BaMg2Bi2 (P-3m1), O on Bi's site, in the growth that favours it most | r2SCAN+rVV10 with HSE06 band edges | formation energy with Fermi level at valence band top (charge +1): 2.29 eV | formation energy with Fermi level at valence band top (charge 0): 2.81 eV | formation energy with Fermi level at valence band top (charge -1): 3.73 eV
Be2Sn2As3P (C2), Sn-site vacancy, Δμ at the growth limit of lowest defect ΔH_f | r2SCAN with HSE06 band edges | formation energy with Fermi level at valence band top (charge +2): 2.07 eV | formation energy with Fermi level at valence band top (charge +1): 1.93 eV | formation energy with Fermi level at valence band top (charge 0): 2.06 eV | formation energy with Fermi level at valence band top (charge -2): 5.08 eV | formation energy with Fermi level at valence band top (charge -3): 6.32 eV | formation energy with Fermi level at valence band top (charge -4): 7.79 eV
BaSr2F6 (I4/mmm), S dopant on a F site, Wyckoff position 4d (0, 0.5, 0.25), growth conditions most favorable for the defect | r2SCAN with HSE06 band edges (remark: further charges may be stable) | formation energy with Fermi level at valence band top (charge +3): -4.89 eV | formation energy with Fermi level at valence band top (charge +2): -2.81 eV | formation energy with Fermi level at valence band top (charge 0): 3.14 eV | formation energy with Fermi level at valence band top (charge -1): 7.97 eV
CuAuSe4 (P21/m), Cu-site vacancy, Δμ at the growth limit of lowest defect ΔH_f | r2SCAN with HSE06 band edges | formation energy with Fermi level at valence band top (charge 0): 0.69 eV | formation energy with Fermi level at valence band top (charge -1): 0.72 eV